Simulation summary

formula, space group, method, result
Hf5N4, I4/m, GGA-PBEsol, unit cell volume 227.5 Å³; number of formula units Z 2
SnAg3Pt12, P4/mmm, MACE-MPA-0 (machine-learned potential), cell volume (16 atoms) 257.5 Å³
cadmium sulfide (CdS), Cmc2_1, MACE-MPA-0 (machine-learned potential), cell volume V (Z = 8) 421.0 Å³
Sn3In2Ni6Sb, Pmm2, r²SCAN, conventional cell volume 204.6 Å³; number of formula units Z 1
Mg5BaP4, P-3m1, r²SCAN, cell volume V (10 atoms) 221.9 Å³
aluminum phosphate (AlPO4), P2_1, r²SCAN, volume of the conventional unit cell 183.7 Å³; number of atoms in the cell 12
chalcopyrite silver gallium sulfide, -, GGA-PBEsol, unit cell volume 334.8 Å³; number of formula units Z 4
VZnAgO4, I-4, HSE, unit cell volume (14 atoms) 219.9 Å³